Calculated properties

When MnRh2As (Immm) is calculated with DFT-r2SCAN, the ΔE_hull is 105 meV/atom, the atomisation energy per atom is 4.65 eV per atom, the Fermi-level density of states is 0.33 per eV per atom, the unrenormalized Sommerfeld coefficient γ0 is 3.12 mJ/(mol K²) and the ρ is 9.86 g/cc. When Y3MgCu3 (Cmcm) is calculated with DFT-r2SCAN, the ΔE_hull is 45 meV/atom, the atomisation energy per atom is 3.87 eV per atom, the Fermi-level density of states is 0.79 per eV per atom, the unrenormalized Sommerfeld coefficient γ0 is 13.02 mJ/(mol K²) and the ρ is 5.31 g/cc. When Mn6CoIr (Amm2) is calculated with DFT-r2SCAN, the ΔE_hull is 46 meV/atom, the atomisation energy per atom is 4.12 eV per atom, the Fermi-level density of states is 0.45 per eV per atom, the unrenormalized Sommerfeld coefficient γ0 is 8.48 mJ/(mol K²), the ρ is 8.87 g/cc and the formation energy E_f calculated with spin–orbit coupling (SOC) is -0.219 eV per atom. We ran DFT-r2SCAN on Hf3Zn2Ga2 (Immm) and found that its ΔE_hull is 36 meV/atom, its atomisation energy per atom is 4.39 eV per atom, its Fermi-level density of states is 0.50 per eV per atom, its unrenormalized Sommerfeld coefficient γ0 is 8.19 mJ/(mol K²), its ρ is 10.93 g/cc and its formation energy E_f calculated with spin–orbit coupling (SOC) is -0.432 eV per atom. We ran DFT-r2SCAN on LaAu9In2 (R-3m) and found that its ΔE_hull is 100 meV/atom, its atomisation energy per atom is 3.58 eV per atom, its Fermi-level density of states is 0.42 per eV per atom, its unrenormalized Sommerfeld coefficient γ0 is 11.8 mJ/(mol K²), its ρ is 14.36 g/cc and its formation energy E_f calculated with spin–orbit coupling (SOC) is -0.292 eV per atom. We ran DFT-r2SCAN on Ca2Ir4GeP3 (P-4m2) and found that its ΔE_hull is 105 meV/atom, its atomisation energy per atom is 5.52 eV per atom, its Fermi-level density of states is 0.29 per eV per atom, its unrenormalized Sommerfeld coefficient γ0 is 6.9 mJ/(mol K²), its ρ is 10.25 g/cc and its formation energy E_f calculated with spin–orbit coupling (SOC) is -0.836 eV per atom. When Sc3Co7B2 (R-3m) is calculated with DFT-r2SCAN, the ΔE_hull is 30 meV/atom, the atomisation energy per atom is 5.14 eV per atom, the Fermi-level density of states is 0.46 per eV per atom, the unrenormalized Sommerfeld coefficient γ0 is 13.1 mJ/(mol K²) and the ρ is 6.58 g/cc. When Ba2MgAg4In3 (P-4m2) is calculated with DFT-r2SCAN, the ΔE_hull is 68 meV/atom, the atomisation energy per atom is 2.77 eV per atom, the Fermi-level density of states is 0.70 per eV per atom, the unrenormalized Sommerfeld coefficient γ0 is 16.4 mJ/(mol K²) and the ρ is 6.63 g/cc. When CrRhPt14 (P4/mmm) is calculated with DFT-r2SCAN, the ΔE_hull is 6 meV/atom, the atomisation energy per atom is 5.62 eV per atom, the Fermi-level density of states is 1.39 per eV per atom, the unrenormalized Sommerfeld coefficient γ0 is 52.3 mJ/(mol K²), the ρ is 19.85 g/cc and the formation energy E_f calculated with spin–orbit coupling (SOC) is -0.090 eV per atom. When La15In4Sn (P4/mmm) is calculated with DFT-r2SCAN, the ΔE_hull is 4 meV/atom, the atomisation energy per atom is 4.01 eV per atom, the Fermi-level density of states is 1.28 per eV per atom, the unrenormalized Sommerfeld coefficient γ0 is 60.4 mJ/(mol K²) and the ρ is 6.77 g/cc. When ZrTaGa2 (Pnma) is calculated with DFT-r2SCAN, the ΔE_hull is 94 meV/atom, the atomisation energy per atom is 5.30 eV per atom, the Fermi-level density of states is 0.41 per eV per atom, the unrenormalized Sommerfeld coefficient γ0 is 3.84 mJ/(mol K²), the ρ is 9.62 g/cc and the formation energy E_f calculated with spin–orbit coupling (SOC) is -0.468 eV per atom. When LaPdGa5 (P4/mmm) is calculated with DFT-r2SCAN, the ΔE_hull is 119 meV/atom, the atomisation energy per atom is 3.69 eV per atom, the Fermi-level density of states is 0.41 per eV per atom, the unrenormalized Sommerfeld coefficient γ0 is 6.79 mJ/(mol K²) and the ρ is 7.10 g/cc. We ran DFT-r2SCAN on LaY3 (Cmcm) and found that its ΔE_hull is 26 meV/atom, its atomisation energy per atom is 4.05 eV per atom, its Fermi-level density of states is 1.05 per eV per atom, its unrenormalized Sommerfeld coefficient γ0 is 9.88 mJ/(mol K²) and its ρ is 4.82 g/cc. When TiV2Mn (Immm) is calculated with DFT-r2SCAN, the ΔE_hull is 54 meV/atom, the atomisation energy per atom is 4.38 eV per atom, the Fermi-level density of states is 1.00 per eV per atom, the unrenormalized Sommerfeld coefficient γ0 is 9.44 mJ/(mol K²) and the ρ is 6.45 g/cc. We ran DFT-r2SCAN on Ba2Sr3Ag2 (C2/m) and found that its ΔE_hull is 22 meV/atom, its atomisation energy per atom is 2.32 eV per atom, its Fermi-level density of states is 0.76 per eV per atom, its unrenormalized Sommerfeld coefficient γ0 is 12.53 mJ/(mol K²) and its ρ is 4.03 g/cc. We ran DFT-r2SCAN on Cu6ZnGa2 (C2/m) and found that its ΔE_hull is 24 meV/atom, its atomisation energy per atom is 3.48 eV per atom, its Fermi-level density of states is 0.25 per eV per atom, its unrenormalized Sommerfeld coefficient γ0 is 5.22 mJ/(mol K²) and its ρ is 8.77 g/cc. When Ba7Ge3N2 (Cmmm) is calculated with DFT-r2SCAN, the ΔE_hull is 111 meV/atom, the atomisation energy per atom is 3.52 eV per atom, the Fermi-level density of states is 0.16 per eV per atom, the unrenormalized Sommerfeld coefficient γ0 is 4.4 mJ/(mol K²) and the ρ is 5.29 g/cc. We ran DFT-r2SCAN on AgZn5Al6 (Cmmm) and found that its ΔE_hull is 63 meV/atom, its atomisation energy per atom is 2.60 eV per atom, its Fermi-level density of states is 0.29 per eV per atom, its unrenormalized Sommerfeld coefficient γ0 is 8.2 mJ/(mol K²) and its ρ is 5.30 g/cc. When CePtZn (Pnma) is calculated with DFT-r2SCAN, the ΔE_hull is 0.0 meV/atom, the atomisation energy per atom is 4.65 eV per atom, the Fermi-level density of states is 1.42 per eV per atom, the unrenormalized Sommerfeld coefficient γ0 is 10.02 mJ/(mol K²), the ρ is 10.77 g/cc and the formation energy E_f calculated with spin–orbit coupling (SOC) is -0.928 eV per atom. When Cr2Pt8P (P4/mmm) is calculated with DFT-r2SCAN, the ΔE_hull is 0.0 meV/atom, the atomisation energy per atom is 5.47 eV per atom, the Fermi-level density of states is 0.90 per eV per atom, the unrenormalized Sommerfeld coefficient γ0 is 23.4 mJ/(mol K²), the ρ is 17.1 g/cc and the formation energy E_f calculated with spin–orbit coupling (SOC) is -0.369 eV per atom. When Ag5RhBr12 (C2/m) is calculated with r2SCAN+rVV10, the ΔE_hull is 35 meV/atom, the atomisation energy per atom is 2.54 eV per atom, the Fermi-level density of states is 0.71 per eV per atom, the unrenormalized Sommerfeld coefficient γ0 is 30.2 mJ/(mol K²) and the ρ is 5.61 g/cc. When Ta4Co3 (P6/mmm) is calculated with DFT-r2SCAN, the ΔE_hull is 100 meV/atom, the atomisation energy per atom is 6.67 eV per atom, the Fermi-level density of states is 1.01 per eV per atom, the unrenormalized Sommerfeld coefficient γ0 is 16.59 mJ/(mol K²), the ρ is 14.64 g/cc and the formation energy E_f calculated with spin–orbit coupling (SOC) is -0.100 eV per atom. We ran DFT-r2SCAN on Ti3SnH (Pm-3m) and found that its ΔE_hull is 0.0 meV/atom, its atomisation energy per atom is 4.37 eV per atom, its Fermi-level density of states is 0.92 per eV per atom, its unrenormalized Sommerfeld coefficient γ0 is 10.85 mJ/(mol K²), its ρ is 6.04 g/cc and its formation energy E_f calculated with spin–orbit coupling (SOC) is -0.441 eV per atom. When HoCu2Ge2 (I4/mmm) is calculated with DFT-r2SCAN, the ΔE_hull is 0.0 meV/atom, the Fermi-level density of states is 0.21 per eV per atom, the unrenormalized Sommerfeld coefficient γ0 is 2.45 mJ/(mol K²) and the ρ is 8.82 g/cc.